DFT results

crystal; space group; case; method; remark; result
LiCa4B3N6; Im-3m, no. 229; electrons in the conduction band; HSE06 + spin-orbit coupling; -; "thermoelectric power at room temperature and a carrier density of 1e+18 cm⁻³ -378 μV/K; thermoelectric power at room temperature and a carrier density of 1e+19 cm⁻³ -189 μV/K; thermoelectric power at room temperature and a carrier density of 1e+20 cm⁻³ -57 μV/K"
C16H20O; P21, no. 4; -; r2SCAN+rVV10; -; me* 3.50 mₑ
Pr3TiSb5; P63/mcm, no. 193; -; r2SCAN+rVV10; -; "reflectivity (450 nm) 50 %; reflectivity (550 nm) 49 %; reflectivity (633 nm) 54 %; reflectivity (650 nm) 53 %"
InGa4As2Sb3; R3m, no. 160; uniaxial [0001] strain of -1.5%; MS-PBEl; -; density of states within about 0.2 eV of the Fermi energy 0.035 states/eV per atom
CaAu2O4; I41/a, no. 88; C atom occupying an O lattice site, at the chemical potentials of the host's decomposition phases; r2SCAN with HSE06 band edges; -; "E_form at the VBM (q = 0) 7.08 eV; E_form at the VBM (q = -1) 9.70 eV; E_form at the VBM (q = -2) 12.81 eV"
HgCd3Te4; I-42m, no. 121; -; DFT-r2SCAN; signs depend on the cell's orientation; second-order nonlinear coefficient d14 -135 pm/V
Bi2Se2S; R-3m, no. 166; hole transport; r2SCAN + spin-orbit coupling; The undoped crystal's own electrons and holes change the coefficient by 10 μV/K or more up to 10¹⁸ per cm³ at 300 K, up to 10¹⁹ at 600 K and up to 10²⁰ at 900 K, and the second set's often at heavier doping and lower temperature too. Those values, of which some even have their sign reversed, hang on the gap, and on giving electrons and holes the same relaxation time. r2SCAN usually makes a gap too narrow. HSE06 gives these bands a gap of 0.13 eV; "thermoelectric power at room temperature and a carrier density of 1e+18 cm⁻³ 121 μV/K; thermoelectric power at room temperature and a carrier density of 1e+19 cm⁻³ 148 μV/K; thermoelectric power at room temperature and a carrier density of 1e+20 cm⁻³ 114 μV/K; thermoelectric power at room temperature and a carrier density of 1e+21 cm⁻³ 47 μV/K"
Y3Zn2Al9; Immm, no. 71; -; DFT-r2SCAN; -; "closest Zn–Al contact distance 2.56 Å; dNN(Al–Al) 2.58 Å; closest Y–Zn contact distance 3.10 Å; closest Y–Al contact distance 3.12 Å"
Sr3Sc2TeO9; P-3m1, no. 164; electrons in the conduction band; HSE06 + spin-orbit coupling; -; "(S²σ/τ)_max at room temperature 12 ×10¹⁰ W/(m K² s); (S²σ/τ)_max at T = 600 K 17 ×10¹⁰ W/(m K² s); (S²σ/τ)_max at T = 900 K 18 ×10¹⁰ W/(m K² s)"
K2Np3O8(TeO3)2; P-1, no. 2; -; r2SCAN+U; -; "E_above_hull 0.0 meV/atom; mass per unit volume 5.94 g/cc"
melt-quenched amorphous As50Sb11Te39; -; -; r2SCAN+rVV10; a learned potential made the glass; "mass density ρm 5.450 g/cc; elastic modulus 23.1 GPa; mean number of nearest neighbours 2.69; average bond length 2.656 Å; formation energy per atom 0.0981 eV atom⁻¹"
Y4CON2; R-3m, no. 166; -; DFT-PBEsol; -; "shear modulus of elasticity 101 GPa; Young's modulus E 248 GPa"
Tl2TeI6; P21/c, no. 14; -; r2SCAN+rVV10; -; "average on-site IFC (Tl) 19 N/m; average on-site IFC (Te) 123 N/m; average on-site IFC (I) 42 N/m"
Pt3Ge2(001) [Pnma]/CaCrO4(100) [I41/amd] Schottky contact; -; -; r2SCAN+rVV10 with HSE06 band edges; this method failed a lab check: a barrier's change between two metals on one substrate; "Schottky barrier height for electrons 0.285 eV; Schottky barrier height for holes 3.27 eV"
La2Au4SnSb; P-3m1, no. 164; -; DFT-r2SCAN; -; "unscreened free-carrier plasma energy ħω_p 3.60 eV; lowest of the three principal unscreened plasma energies 2.95 eV; lowest bulk plasmon energy 12.38 eV; quasi-static Q_LSPR (−ε1/ε2) at 633 nm 0.25; fraction of incident sunlight absorbed by an opaque specimen 43 %; luminous transmittance of a 10 nm thick film 31 %"
BeBr2; Ibam, no. 72; hole transport; r2SCAN + spin-orbit coupling; -; "thermoelectric power at 900 K and a carrier density of 1e+18 cm⁻³ 821 μV/K; thermoelectric power at 900 K and a carrier density of 1e+19 cm⁻³ 623 μV/K; thermoelectric power at 900 K and a carrier density of 1e+20 cm⁻³ 424 μV/K; thermoelectric power at 900 K and a carrier density of 1e+21 cm⁻³ 226 μV/K"
ScZr3N; Pm-3m, no. 221; -; DFT-PBEsol; -; total magnetic moment per atom 0.00 Bohr magnetons per atom
TlCa3Fe2O8; Pmm2, no. 25; -; r2SCAN+U; -; Fe spin moment magnitude (with SOC) 3.58 μB
ThFe4Al8; I4/mmm; double counting: fixed, kelvin: 600; PBEsol+DMFT at 600 K with a fixed double counting; -; smaller of the magnetic-ion shares of the valence and conduction band edge states in DMFT, taken as 0 when no gap exists or a wide band sets it 0.00 %
Mg2Ga4Ge; I4/mmm, no. 139; -; DFT-r2SCAN; -; enthalpy of formation -0.10 eV atom⁻¹
Ru2TeSe3; Pm, no. 6; -; r2SCAN+rVV10; -; "reflectivity (450 nm) 45 %; reflectivity (550 nm) 44 %; reflectivity (633 nm) 46 %; reflectivity (650 nm) 46 %"
Ca2PdZn3Ga4; P-4m2, no. 115; -; DFT-r2SCAN; -; "⟨q_Bader⟩(Ca) 1.41 e; ⟨q_Bader⟩(Pd) -0.87 e; ⟨q_Bader⟩(Zn) -0.30 e; ⟨q_Bader⟩(Ga) -0.26 e"
Ba3SiO5; I4/mcm, no. 140; -; G0W0 with the Bethe-Salpeter equation (from r2SCAN); -; "theoretical optical band gap (G0W0-BSE) 5.11 eV; lowest direct exciton energy (G0W0+BSE) 5.13 eV; theoretical exciton binding energy included in the optical gap 0.65 eV"
CaHfZrIr2; I-4m2, no. 119; -; DFT-r2SCAN; -; "unscreened free-carrier plasma energy ħω_p 3.72 eV; lowest of the three principal unscreened plasma energies 3.26 eV; lowest bulk plasmon energy 13.43 eV; fraction of incident sunlight absorbed by an opaque specimen 51 %; luminous transmittance of a 10 nm thick film 33 %; spectral width of the indefinite-permittivity range 0.00 eV"